Calculated properties

- lutetium niobate (space group P-4m2): PBE unit-cell volume (6 atoms) 69.34 Å³, volume per atom 11.56 Å³
- Ga5MnHf (space group P4/mmm): r2SCAN unit cell volume (7 atoms) 115.1 Å³
- Zn4SnSiO8 (space group I-4): AM05 unit cell volume 344.2 Å³, number of atoms in the cell 28, volume per atom 12.29 Å³
- PbLiSb (space group P4/nmm): mBEEF cell volume (6 atoms) 148.6 Å³
- Pd5CuZn3 (space group P-31m): r2SCAN unit cell volume 249.8 Å³, number of formula units Z 2, volume per atom 13.88 Å³
- Bi2SeS2 (space group Pnma): r²SCAN+D4 unit cell volume 538.2 Å³, number of atoms in the cell 20
- Sn2TeMoS8 (space group P3m1): r²SCAN+rVV10 unit cell volume 261.2 Å³, number of atoms in the cell 12
- Ag2Ge3Br8 (space group C2/m): r²SCAN+rVV10 cell volume (26 atoms) 721.5 Å³, volume per atom 27.75 Å³
- Mg3AuRh4 (space group P4/mmm): PET-MAD-S 1.6 (machine-learned potential) volume of the conventional unit cell (Z = 1) 119.6 Å³
- As (space group C2/m): r²SCAN+D3(BJ) unit cell volume 86.71 Å³, number of atoms in the cell 4
- rock-salt SnTe (space group Fm-3m): PET-OMat-S (machine-learned potential) unit cell volume (8 atoms) 262.8 Å³
- HgCs2Br3Cl (space group Cm): LDA conventional cell volume 494.7 Å³, number of atoms in the cell 14
- SnCoSc (space group Pnma): r2SCAN volume of the conventional unit cell (Z = 4) 222.7 Å³
- Mn6Ta3Ti3Ge2Si4 (space group P-62m): r2SCAN unit cell volume 262.3 Å³, number of formula units Z 1, volume per atom 14.57 Å³
- C4H16As2N2O8 (space group P21/c): r²SCAN+rVV10 unit cell volume 537.0 Å³, number of atoms in the cell 64, volume per atom 8.390 Å³
- GaTi2Zr (space group Amm2): r2SCAN unit-cell volume (Z = 10) 729.2 Å³
- Ag3Pt3La2 (space group Amm2): PBEsol unit cell volume (16 atoms) 327.6 Å³
- InWTi2 (space group Fm-3m): r2SCAN unit cell volume 273.6 Å³, number of formula units Z 4, volume per atom 17.10 Å³
- spinel Sc2CdSe4: HSE06+D3 unit-cell volume (Z = 8) 1374 Å³
- LaK3Si2O7 (space group P63/mmc): r2SCAN cell volume (Z = 2) 443.3 Å³
- FeLi2O3 (space group Cmc21): PBEsol unit cell volume 253.2 Å³, number of formula units Z 4
- CdHg3SeTe3 (space group Amm2): r2SCAN conventional cell volume (16 atoms) 542.1 Å³
- indium vanadate (space group Cmmm): MACE-MPA-0+D3(BJ) (machine-learned potential) volume of the unit cell (12 atoms) 138.4 Å³
- cobalt diphosphide (space group P21/c): r2SCAN cell volume V 155.2 Å³, number of formula units Z 4
- CaFAt (space group P4/nmm): rVV10 cell volume 154.9 Å³, number of atoms in the cell 6
- wurtzite MgO (space group P63mc): r²SCAN-L unit cell volume (Z = 2) 46.80 Å³
- GaZnAu2Sr (space group F222): r2SCAN cell volume 431.6 Å³, number of formula units Z 4
- PtK2Sb2 (space group Cmcm): optPBE-vdW unit-cell volume 664.5 Å³, number of atoms in the cell 20
- In4AgNi (space group I422): PBE volume of the unit cell 251.6 Å³, number of atoms in the cell 12
- Ge (space group P43212): HSE06 cell volume V (12 atoms) 249.1 Å³
- VNbSr2O6 (space group I4/m): r²SCAN+U unit cell volume (20 atoms) 248.6 Å³
- Li2SiSe2S (space group Cmc21): PBEsol unit cell volume (24 atoms) 513.5 Å³